First-principles data

Compound; Space group; Functional; Result
ordered Sn0.5Ge0.5O; Pc, monoclinic; r2SCAN+rVV10; "mean Ge–neighbor distance (3 nearest neighbors) 1.919 Å; mean Sn–neighbor distance (3 nearest neighbors) 2.142 Å"
La2Zn2SiGe; C2221, orthorhombic; GGA-PBEsol; mean Ge–neighbor distance (3 nearest neighbors) 2.460 Å